Simulation summary

orthorhombic cesium ferrate in Pnma | r²SCAN+U | G: 12 GPa | Young's modulus E: 32 GPa
Mn2CoRu in Imm2 | r²SCAN | G: 71.4 GPa | Young's modulus E: 186 GPa | Poisson ratio: 0.30 | ρ: 8.62 g/cm^3 | modulus of hydrostatic compression: 156 GPa | universal elastic anisotropy index: 3.2